Calculated properties

GaBAs₂ [R3m] / r²SCAN / conventional cell volume (hexagonal axes, Z = 3): 217.7 Å³ / volume per atom: 18.14 Å³
InHg₂Au₂Pd₉Sb₂ [Amm2] / r²SCAN / conventional cell volume: 569.6 Å³ / number of formula units Z: 2 / volume per atom: 17.80 Å³